DFT results

When TaNS (space group R-3m) is calculated with r²SCAN+rVV10, the valence-band separation Ev1 − Ev2 is 0.00 eV.

When Fr2NaDyBr6 (francium sodium dysprosium bromide) (space group Fm-3m) is calculated with r²SCAN+rVV10, the valence-band separation Ev1 − Ev2 is 0.00 eV.

We ran r²SCAN+rVV10 on Ba6Bi2SbN (space group P21/c) and found that its valence-band separation Ev1 − Ev2 is 0.00 eV.

When Na3TbY2Te6 (sodium terbium yttrium telluride) (space group C2/m) is calculated with r²SCAN+rVV10, the valence-band separation Ev1 − Ev2 is 0.00 eV.

We ran r2SCAN on LiInAs2O7 (space group C2) and found that its valence-band separation Ev1 − Ev2 is 0.05 eV.

We ran r2SCAN on K2ZnSnF6 (space group R-3) and found that its valence-band separation Ev1 − Ev2 is 2.36 eV.

We ran r2SCAN on Sr4Al6MoO16 (strontium aluminum molybdenum oxide) (space group I-4m2) and found that its valence-band separation Ev1 − Ev2 is 0.41 eV.

When Na2ZnSi2O6 (space group C2/c) is calculated with r2SCAN, the valence-band separation Ev1 − Ev2 is 0.18 eV.

We ran r²SCAN+rVV10 on RbKGeBr4 (space group I4mm) and found that its valence-band separation Ev1 − Ev2 is 1.92 eV.

When AgV3O8 (space group P-3m1) is calculated with r2SCAN, the valence-band separation Ev1 − Ev2 is 0.00 eV.

We ran r2SCAN on Na2ZrSiO5 (space group P21/c) and found that its valence-band separation Ev1 − Ev2 is 0.00 eV.

We ran r²SCAN+rVV10 on AgCdTeBr (space group R3m) and found that its valence-band separation Ev1 − Ev2 is 0.00 eV.

When CdSiO3 (space group C2/c) is calculated with r2SCAN, the valence-band separation Ev1 − Ev2 is 0.00 eV.

When Cs4SrU3O12 (cesium strontium uranium oxide) (space group Im-3m) is calculated with r2SCAN, the valence-band separation Ev1 − Ev2 is 0.00 eV.

When LaMgInSe3 (space group Cmcm) is calculated with r²SCAN+rVV10, the valence-band separation Ev1 − Ev2 is 0.45 eV.

We ran r2SCAN on CaPbBi2O6 (calcium lead bismuth oxide) (space group R3) and found that its valence-band separation Ev1 − Ev2 is 0.15 eV.